Computed values

crystal & symmetry & method & remark & result \\
\hline
Cs3Ni2AsO2(AsO4)2 & P1, No. 1 & r²SCAN+U & - & unit cell volume (36 atoms) 666.7 Å³ \\
orthorhombic perovskite SmFeO3 & - & r²SCANh & - & unit cell volume 231.2 Å³; number of formula units Z 4 \\
BiCd2VO6 & Cmc2_1, No. 36 & r²SCAN & - & unit cell volume 561.2 Å³; number of atoms in the cell 40; volume per atom 14.03 Å³ \\
Ba2In & Pnma & r²SCAN & - & unit cell volume 531.0 Å³; number of formula units Z 4; volume per atom 44.25 Å³ \\
SrPt4Sb4P2 & Cc, No. 9 & GGA-PBEsol & - & unit cell volume (Z = 4) 950.2 Å³ \\
NaCeP2Se6 & P2_1/c, No. 14 & BEEF-vdW & - & unit cell volume 1074 Å³; number of atoms in the cell 40; volume per atom 26.85 Å³ \\
ZrSn3TeSe7 & Pm, No. 6 & r²SCAN+rVV10 & - & unit cell volume (Z = 1) 329.6 Å³ \\
BaIr2O6 & P-31m, No. 162 & r²SCAN & - & unit cell volume (9 atoms) 135.9 Å³ \\
Ga13C2 & R-3m & r²SCAN & - & unit cell volume (hexagonal axes) 874.0 Å³; number of atoms in the cell 45 \\
Li2CoOS & Pmma, No. 51 & r²SCAN & - & unit cell volume 114.4 Å³; number of atoms in the cell 10; volume per atom 11.44 Å³ \\
Zr2NbO6 & P-3m1, No. 164 & PET-OMAD-S (machine-learned potential) & - & unit cell volume (9 atoms) 95.15 Å³ \\
In2AlP2As & P1, No. 1 & r²SCAN & - & unit cell volume (6 atoms) 147.7 Å³ \\
InAlN2 & R-3m & GGA-PBEsol & - & unit cell volume (hexagonal axes) 250.2 Å³; number of formula units Z 6 \\
HgZn2S2Te & P3m1, No. 156 & Stillinger-Weber (force field) & - & unit cell volume 147.1 Å³; number of formula units Z 1; volume per atom 24.51 Å³ \\
ZrNbV2Ge2 & P4mm, No. 99 & r²SCAN & - & unit cell volume (6 atoms) 96.30 Å³ \\
kagome Fe3Sn2 & R-3m & r²SCAN+D4 & - & unit cell volume (hexagonal axes, 30 atoms) 486.3 Å³; volume per atom 16.21 Å³ \\
ScZrRuCu & F-43m, No. 216 & AM05 & - & unit cell volume 264.5 Å³; number of atoms in the cell 16; volume per atom 16.53 Å³ \\
CoNiCu5 & Cm, No. 8 & PET-OMat-S (machine-learned potential) & - & unit cell volume (Z = 2) 160.7 Å³ \\
Ti2Al5Si & P-4m2, No. 115 & r²SCAN & - & unit cell volume (8 atoms) 121.0 Å³ \\
Tm3Cu4Ge4 & Immm, No. 71 & r²SCAN & - & unit cell volume (Z = 2) 371.1 Å³ \\
NaCu3Te2 & R-3m, No. 166 & r²SCAN & - & unit cell volume (hexagonal axes, Z = 3) 371.2 Å³ \\
In2O3 & C2/m & r²SCAN & - & unit cell volume (Z = 6) 367.3 Å³ \\
LaY & P4/mmm, No. 123 & GGA-PBEsol & doubtful & unit cell volume (Z = 1) 65.62 Å³ \\
Ti2Cl5 & Cm, No. 8 & r²SCAN+U+rVV10 & - & unit cell volume 328.0 Å³; number of atoms in the cell 14 \\